DFT results

Si2CN4 (No. 41); r2SCAN (remark: signs depend on the cell's orientation); linear electrooptic coefficient r33 (ionic term): 0.33 pm/V; linear electrooptic coefficient r42 (ionic term): 0.74 pm/V; linear electrooptic coefficient r23 (ionic term): -0.03 pm/V; linear electrooptic coefficient r51 (ionic term): 0.04 pm/V; linear electrooptic coefficient r13 (ionic term): 0.16 pm/V
Zn4ScZr (No. 186), lattice parameters set to ScAgZn4 values; PBEsol; calculated energy band gap: 0.00 eV
Al3In2As2Sb3 (No. 160), -4.5% (0001) biaxial strain; PBEsol (remark: without LO-TO splitting); highest optical phonon frequency at Γ: 371 1/cm
MnMoN2 (Pbcm); GW (G0W0 from r2SCAN); calculated energy band gap: 0.84 eV